Q: What does r2SCAN meta-GGA give for Ag2PO3F (C2/c)?
A: The square root of the a-axis mean-square displacement of Ag at 298 K is 0.168 Å, the √⟨u_b²⟩ of Ag at 298 K is 0.163 Å, the u_rms of Ag along c at 298 K is 0.160 Å, the square root of the a-axis mean-square displacement of P at 298 K is 0.125 Å, the √⟨u_b²⟩ of P at 298 K is 0.133 Å and the u_rms of P along c at 298 K is 0.130 Å.

Q: What does r2SCAN meta-GGA give for InSrF5 (C2/c)?
A: The square root of the a-axis mean-square displacement of Sr at 298 K is 0.082 Å, the √⟨u_b²⟩ of Sr at 298 K is 0.086 Å, the u_rms of Sr along c at 298 K is 0.099 Å, the square root of the a-axis mean-square displacement of In at 298 K is 0.077 Å, the √⟨u_b²⟩ of In at 298 K is 0.072 Å and the u_rms of In along c at 298 K is 0.072 Å.

Q: What does r2SCAN+rVV10 give for BaBAsS4 (Pnma)?
A: The square root of the a-axis mean-square displacement of As at 298 K is 0.127 Å, the √⟨u_b²⟩ of As at 298 K is 0.112 Å, the u_rms of As along c at 298 K is 0.125 Å, the square root of the a-axis mean-square displacement of S at 298 K is 0.145 Å, the √⟨u_b²⟩ of S at 298 K is 0.127 Å and the u_rms of S along c at 298 K is 0.122 Å.

Task: estimate the r2SCAN meta-GGA result for Na4P2S6 (C2/m).
Answer: square root of the a-axis mean-square displacement of Na at 298 K 0.153 Å, √⟨u_b²⟩ of Na at 298 K 0.156 Å, u_rms of Na along c at 298 K 0.148 Å, square root of the a-axis mean-square displacement of P at 298 K 0.106 Å, √⟨u_b²⟩ of P at 298 K 0.103 Å and u_rms of P along c at 298 K 0.102 Å

Task: estimate the r2SCAN meta-GGA result for TmLiSiO4 (Pnma).
Answer: square root of the a-axis mean-square displacement of Li at 298 K 0.151 Å, √⟨u_b²⟩ of Li at 298 K 0.158 Å, u_rms of Li along c at 298 K 0.166 Å, square root of the a-axis mean-square displacement of Tm at 298 K 0.068 Å, √⟨u_b²⟩ of Tm at 298 K 0.064 Å and u_rms of Tm along c at 298 K 0.070 Å

Q: What does r2SCAN meta-GGA give for ZrPdF6 (R-3)?
A: The u_rms of Pd along c at 298 K is 0.092 Å, the rms displacement of Pd perpendicular to c at 298 K is 0.107 Å, the u_rms of Zr along c at 298 K is 0.090 Å, the rms displacement of Zr perpendicular to c at 298 K is 0.107 Å, the u_rms of F along c at 298 K is 0.144 Å and the rms displacement of F perpendicular to c at 298 K is 0.146 Å.

Q: What does r2SCAN meta-GGA give for Ba2SrBiO6 (P21/c)?
A: The square root of the a-axis mean-square displacement of Bi at 298 K is 0.077 Å, the √⟨u_b²⟩ of Bi at 298 K is 0.074 Å, the u_rms of Bi along c at 298 K is 0.075 Å, the square root of the a-axis mean-square displacement of O at 298 K is 0.121 Å, the √⟨u_b²⟩ of O at 298 K is 0.126 Å and the u_rms of O along c at 298 K is 0.124 Å.

Q: What does r2SCAN meta-GGA give for KSH (P21/m)?
A: The square root of the a-axis mean-square displacement of K at 298 K is 0.177 Å, the √⟨u_b²⟩ of K at 298 K is 0.181 Å, the u_rms of K along c at 298 K is 0.173 Å, the square root of the a-axis mean-square displacement of H at 298 K is 0.253 Å, the √⟨u_b²⟩ of H at 298 K is 0.316 Å and the u_rms of H along c at 298 K is 0.275 Å.

Task: estimate the r2SCAN meta-GGA result for CuKSe (P63/mmc).
Answer: u_rms of K along c at 298 K 0.124 Å, rms displacement of K perpendicular to c at 298 K 0.133 Å, u_rms of Cu along c at 298 K 0.122 Å, rms displacement of Cu perpendicular to c at 298 K 0.111 Å, u_rms of Se along c at 298 K 0.137 Å and rms displacement of Se perpendicular to c at 298 K 0.093 Å

Task: estimate the r2SCAN+U result for Mg14CoVO16 (P4/mmm).
Answer: u_rms of Mg along c at 298 K 0.064 Å, rms displacement of Mg perpendicular to c at 298 K 0.063 Å, u_rms of Co along c at 298 K 0.059 Å, rms displacement of Co perpendicular to c at 298 K 0.060 Å, u_rms of V along c at 298 K 0.051 Å and rms displacement of V perpendicular to c at 298 K 0.053 Å

Q: What does r2SCAN meta-GGA give for GaScLa2O6 (P21/c)?
A: The square root of the a-axis mean-square displacement of Ga at 298 K is 0.059 Å, the √⟨u_b²⟩ of Ga at 298 K is 0.060 Å, the u_rms of Ga along c at 298 K is 0.059 Å, the square root of the a-axis mean-square displacement of O at 298 K is 0.080 Å, the √⟨u_b²⟩ of O at 298 K is 0.084 Å and the u_rms of O along c at 298 K is 0.081 Å.

Q: What does r2SCAN meta-GGA give for ScTi2N2 (Immm)?
A: The square root of the a-axis mean-square displacement of Sc at 298 K is 0.055 Å, the √⟨u_b²⟩ of Sc at 298 K is 0.075 Å, the u_rms of Sc along c at 298 K is 0.054 Å, the square root of the a-axis mean-square displacement of Ti at 298 K is 0.056 Å, the √⟨u_b²⟩ of Ti at 298 K is 0.050 Å and the u_rms of Ti along c at 298 K is 0.060 Å.